{"formula": "MgCo₂S₄", "sg": "Fd-3m", "xc": "DFT (r2SCAN)", "electron Frohlich coupling": 0.189, "electron polaron binding [meV]": 7.1, "electron polaron mass [m_e]": 0.95, "hole Frohlich coupling": 0.308, "hole polaron binding [meV]": 12, "hole polaron mass [m_e]": 2.3}
{"formula": "MgPdIn", "sg": "Pnma", "xc": "DFT (r2SCAN)", "width of hyperbolic range [eV]": 0.00, "mean interband ε2 from 800 to 2500 nm": 38}
{"formula": "LiAuF4", "sg": "C2/c", "case": "Au on Li's site", "xc": "r2SCAN with HSE06 band edges", "remark": "further charges may be stable", "transition level above valence band (+2/+1) [eV]": 0.37, "transition level below conduction band (+2/+1) [eV]": 3.96, "transition level above valence band (+1/0) [eV]": 2.08, "transition level below conduction band (+1/0) [eV]": 2.26}
{"formula": "BPF₆", "sg": "P1", "xc": "r2SCAN+rVV10", "volume [Å³ per atom]": 13.8}
{"formula": "BiTa₇O₁₉", "sg": "P-6c2", "xc": "DFT (r2SCAN)", "mean on site force constant (Bi) [N/m]": 132, "mean on site force constant (Ta) [N/m]": 483, "mean on site force constant (O) [N/m]": 242}
{"formula": "FePd₂Zn", "sg": "P4/mmm", "xc": "DFT (r2SCAN)", "mean Bader charge (Fe) [e]": 0.64, "mean Bader charge (Pd) [e]": -0.54, "mean Bader charge (Zn) [e]": 0.43}
{"formula": "Heusler Rh2MnSn", "sg": "Fm-3m", "case": "(110) surface", "xc": "DFT (r2SCAN)", "work function [eV]": 4.59}
{"formula": "CuZrO3", "sg": "P-1", "xc": "DFT (r2SCAN)", "computed band gap [eV]": 0.56}
{"formula": "Zn2SnGeAs4", "sg": "I-4", "xc": "DFT (r2SCAN)", "field gradient Vzz (As) [×10²¹ V/m²]": -17.0, "field gradient's asymmetry (As)": 0.70, "quadrupole coupling size (As) [MHz]": 128, "highest NQR line (As) [MHz]": 68.9}
{"formula": "NaCO₂Cl", "sg": "C2/m", "xc": "DFT (r2SCAN)", "field gradient Vzz (Na) [×10²¹ V/m²]": 1.02, "field gradient's asymmetry (Na)": 0.23, "quadrupole coupling size (Na) [MHz]": 2.57, "highest NQR line (Na) [MHz]": 1.30, "field gradient Vzz (C) [×10²¹ V/m²]": -3.62, "field gradient's asymmetry (C)": 0.05}
{"formula": "VAgAu2", "sg": "P4/mmm", "xc": "DFT (r2SCAN)", "resistivity times mean free path along worst axis [×10⁻¹⁶ Ω m²]": 18.7}
{"formula": "cubic K₂PtBr₆", "xc": "r2SCAN + SOC", "valence spin splitting [meV]": 0.00, "valence spin splitting coefficient α [eV Å]": 0.00, "conduction spin splitting [meV]": 0.00, "conduction spin splitting coefficient α [eV Å]": 0.00}
{"formula": "Sc₄Co₂Ga₅", "sg": "P2/m", "xc": "DFT (r2SCAN)", "magnetisation [T]": 0.069, "spin polarisation at Fermi level [%]": -17}
{"formula": "Ti₂In₅", "sg": "P4/mbm", "xc": "DFT (r2SCAN)", "colour CIELAB (L*)": 78, "colour CIELAB (a*)": 1, "colour CIELAB (b*)": 2, "colour CIELAB (C*)": 2}
{"formula": "TaVNi₁₂Ga₂", "sg": "I4/mmm", "xc": "MACE-MPA-0 (machine-learned potential)", "shear modulus (Hill average) [GPa]": 95.68, "Young's modulus (Hill average) [GPa]": 247.0, "elastic constant C11 [GPa]": 348.1, "elastic constant C12 [GPa]": 94.73, "elastic constant C13 [GPa]": 155.0, "elastic constant C33 [GPa]": 267.4}
{"formula": "La₂Ru₃Ge₅", "sg": "Ibam", "xc": "DFT (r2SCAN)", "unscreened plasma energy of free electrons [eV]": 1.58, "least unscreened plasma energy over polarisations [eV]": 1.07, "lowest plasmon [eV]": 16.07, "sunlight absorbed by an opaque piece [%]": 50, "daylight through a 10 nm film [%]": 27, "width of hyperbolic range [eV]": 0.00}
{"formula": "Sr₂Hf₃O₈", "sg": "C2/m", "case": "La substitutional on Sr", "xc": "r2SCAN with HSE06 band edges", "remark": "further charges may be stable", "zero phonon line (hole capture at charge 0) [eV]": 5.29, "relaxation energy (hole capture at charge 0) [eV]": 0.95, "mean phonon energy (hole capture at charge 0) [meV]": 62, "lower bound on the Huang Rhys factor (hole capture at charge 0)": 15.4, "classical barrier to nonradiative capture (hole capture at charge 0) [eV]": 4.94, "emission peak if radiative (hole capture at charge 0) [eV]": 4.34}
{"formula": "Mg₇Si₂O₈(OH)₆ phase A", "xc": "DFT (r2SCAN)", "gap slope with pressure [meV/GPa]": 89.2, "computed gap slope with log volume [eV]": -9.37, "computed least direct gap slope with log volume [eV]": -10.0, "hydrostatic bulk modulus [GPa]": 105}
{"formula": "HfAgGe", "sg": "I4/mmm", "xc": "DFT (r2SCAN)", "field gradient Vzz (Ge) [×10²¹ V/m²]": 7.51, "field gradient's asymmetry (Ge)": 0.00, "quadrupole coupling size (Ge) [MHz]": 35.6, "highest NQR line (Ge) [MHz]": 5.93}
{"formula": "CuAuTe₂Se₂", "sg": "P2/c", "xc": "DFT (r2SCAN)", "mean Bader basin volume (Cu) [Å³]": 14.7, "mean Bader basin volume (Au) [Å³]": 23.4, "mean Bader basin volume (Te) [Å³]": 29.6, "mean Bader basin volume (Se) [Å³]": 25.9}
{"formula": "AlSb₂Se₂Cl₄", "sg": "P-1", "xc": "r2SCAN+rVV10", "elastic constant (C44) [GPa]": 10.1, "elastic constant (C55) [GPa]": 4.0, "elastic constant (C66) [GPa]": 5.2, "elastic constant (C14) [GPa]": -0.1, "elastic constant (C15) [GPa]": 0.7, "elastic constant (C16) [GPa]": -0.8}
{"formula": "MgZn₂F₆", "sg": "P4₂/mnm", "case": "conduction-band electrons", "xc": "HSE06 + SOC", "Seebeck coefficient at 600 K (doping 1e+18 per cm³) [μV/K]": -493, "Seebeck coefficient at 600 K (doping 1e+19 per cm³) [μV/K]": -297, "Seebeck coefficient at 600 K (doping 1e+20 per cm³) [μV/K]": -123}
{"formula": "Sc₂InS", "sg": "P6₃/mmc", "case": "(10-10)-oriented surface", "xc": "DFT (r2SCAN)", "adsorption energy of whole NH3 in r2SCAN [eV]": -1.04}
{"formula": "BaTiSi₃O₉", "sg": "P-6c2", "case": "absolute temperature 600 K", "xc": "DFT (r2SCAN)", "frequency below which heat is carried in 100 nm grains (50%) [cm-1]": 115, "frequency below which heat is carried in 100 nm grains (90%) [cm-1]": 420}